According to r2SCANh, FeAsO₃ (space group #12) has a calculated Eg (direct) of 3.39 eV, a mass per unit volume of 3.34 g/cm^3 and a decomposition energy ΔEd (compound minus competing phases) of 69 meV atom⁻¹.
At the r2SCAN meta-GGA level, silver metagermanate (space group #19) (at a temperature of 300 K) shows a third-order force as a percentage of the second-order force for classical thermal displacements of 19, a percentage contribution of four-phonon processes to the scattering of heat-carrying phonons of 12 and a Wigner coherence term as a percentage of total κL of 28.
According to r2SCAN meta-GGA, Ca₂AgZn (space group #38) has a B0 of 36 GPa.
According to r2SCAN+U+rVV10 shifted to the HSE06 gap, ScVO₂Cl₂ (space group #25) has an index of refraction along a at a wavelength of 589 nm of 2.00, a refractive index along the b axis at 589 nm of 1.90 and a refractive index at 589 nm for light polarized along c of 1.91.
At the DFT (PBEsol) level, InBiV₂O₈ (space group #82) (superlattice with 1/1 periodicity) shows a threshold energy for strong absorption (10 per micrometer) of 2.208 eV, a reflectivity R(λ = 589 nm) of 28.63 %, a real refractive index (589 nm) of 3.292, an absorption index k at 589 nm of 0.170, a real refractive index (193 nm) of 2.408 and an absorption index k at 193 nm of 1.935.
At the r2SCAN meta-GGA level, Ag₆PtF₁₂ (space group #148) shows a total DOS at the Fermi energy calculated with SOC of 0.37 per eV per atom.
According to r2SCAN meta-GGA, Nb₅SiB₂ (space group #140) has an elastic stiffness constant C11 of 454 GPa, an elastic stiffness constant C12 of 109 GPa, an elastic stiffness constant C13 of 128 GPa, an elastic stiffness constant C33 of 407 GPa, an elastic stiffness constant C44 of 165 GPa and an elastic stiffness constant C66 of 143 GPa.
At the r2SCAN meta-GGA level, TaZn (space group #67) shows a Zn–Zn nearest-neighbor distance of 2.60 angstrom and a Ta–Ta nearest-neighbor distance of 2.78 angstrom.